DFT results

| Crystal | Symmetry | Method | Remark | Magnetic moment [μB per formula unit] |
|---|---|---|---|---|
| LiB26N26 | P-3 | r2SCAN+D4 | the magnetic order is undecided | 1.00 |
| CrAg₃La₂Ca₃F₁₈ | P1 | r²SCAN | the magnetic order is undecided | 3.00 |
| FeMnS₂ | P4̄m2 | HSEsol | - | 7.00 |
| TiRaO₃ | P4mm | r2SCAN+rVV10 | - | 0.00 |
| Y₃K₉Si₁₂O₃₂F₂ | P1̄ | r²SCAN | - | 0.00 |
| MnBaP₂Se₈ | P3̄ | EV93 | - | 3.00 |
| PbBa₃S | Pm3̄m | r²SCAN | - | 0.00 |
| CuZrSiAs | P4/nmm | r²SCAN | - | 0.00 |
| Ru₂V₂Ti₂ScZr | P4̄m2 | MS-PBEl | - | 0.00 |
| PtCo₇Fe₈ | P4/mmm | WC | another spin order may be lower | 34.56 |
| GaVNi₂ | Fm3̄m | RPBE | - | 0.00 |
| VNi2Si2 | I4/mmm | HSE12s | another spin order may be lower | 2.13 |
| PdFe₂P | I4̄2m | r²SCAN | - | 4.94 |
| Ru₄CrSc₃Hg₆Ba₂O₂₄ | R3̄ | r2SCAN+rVV10 | - | 3.00 |
| Ru₂CoS₆ | P6₃/mcm | r2SCAN+rVV10 | - | 0.00 |
| GaMg | I4₁/a | r²SCAN | - | 0.00 |
| AgCoBiO4 | R-3 | PBE+U | - | 0.00 |
| Mn₂PN₃ | Cmc2₁ | r²SCAN | - | 0.00 |
| Al₆CrTi₁₁N₆ | P31m | r²SCAN | - | 0.00 |
| Na2Sr(OH)2S·6H2O | Pm | r2SCAN+rVV10 | - | 0.00 |
| Fe₂BiRuO₆ | R3 | GGA-PBEsol | not the ground state | 6.90 |
| CuNa₆S₄ | P6₃mc | r²SCAN | another spin order may be lower | 1.00 |
| Mn9Ga4Al3 | P4/mmm | r²SCAN | - | 0.00 |
| La3Au | P4/mmm | r²SCAN | - | 1.2 |
| scheelite-type dysprosium orthovanadate | - | r²SCAN | other calculations of this phase find no net moment | 5.00 |
| Ni₃Sc₃As₂S | P6̄2m | GGA-PBE | - | 0.00 |
| ZnAuNi | P4/nmm | r2SCAN+rVV10 | - | 0.00 |
| NiSnO₃ (nickel(II) stannate) | R3̄ | AM05 | other calculations of this phase find no net moment | 2.0 |
| Y₈C₃N | R3̄m | r2SCAN+rVV10 | - | 1.28 |
| LiSbP₂Se₆ | Pc | r2SCANh | - | 0.00 |
| La4Sb3 | I-43d | r²SCAN | - | 0.00 |
| SrGa₂O₄ (strontium gallate) | P6₃22 | r²SCAN | - | 0.00 |